Simulation summary

TiScMg in I4mm, No. 107
functional: LAK
unit-cell volume (Z = 2): 130.1 Å³

Sc2MnS2Se2 in P1, No. 1
functional: BEEF-vdW
volume of the conventional unit cell: 195.7 Å³
number of atoms in the cell: 7